{"formula": "ZrSiO₄", "sg": "I4₁/amd", "case": "diffusion of interstitial B, zircon-type, q = -1", "xc": "r²SCAN", "migration barrier in all three dimensions [eV]": 1.17}
{"formula": "orthorhombic CaZrO3", "sg": "Pnma", "case": "O migration by the vacancy mechanism, charge: -2, path: the easiest", "xc": "HSE06 on a learned potential's paths", "migration barrier Em [eV]": 0.52}
{"formula": "ZnTe", "case": "diffusion of interstitial Cu, zinc-blende, q = +1", "xc": "HSE", "remark": "this method missed its lab check", "migration energy for three-dimensional diffusion [eV]": 0.20}
{"formula": "TiO₂", "sg": "P4₂/mnm", "case": "vacancy-assisted diffusion of substitutional Ta on Ti sites, rutile, q = -3", "xc": "r²SCAN", "migration barrier along [0 0 1] [eV]": 2.09, "energy of the highest-lying transition state in which the impurity atom moves [eV]": 2.09, "migration barrier ΔEm in all three dimensions (upper limit) [eV]": 2.87}
{"formula": "Sc₃GeS₂", "sg": "P-3m1", "case": "v_S migration, path: the easiest", "xc": "r²SCAN on a learned potential's paths", "migration barrier Em [eV]": 2.70}
{"formula": "HfSiO₄", "sg": "I4₁/amd", "case": "diffusion of interstitial vanadium, zircon-type, q = +2, unpaired electrons: 3", "xc": "HSE", "migration barrier along [0 0 1] [eV]": 1.06}
{"formula": "ZnO", "sg": "P6₃mc", "case": "vacancy-assisted diffusion of substitutional Al on Zn sites, wurtzite, q = -1", "xc": "r²SCAN", "migration barrier in the (0 0 1) plane [eV]": 1.81, "energy of the highest-lying transition state in which the impurity atom moves [eV]": 1.81, "migration barrier ΔEm in all three dimensions (upper limit) [eV]": 2.30}
{"formula": "YF3", "sg": "Pnma", "case": "Ni migration by the interstitial mechanism, orthorhombic, charge 0", "xc": "HSE", "migration barrier along [0 1 0] [eV]": 0.69}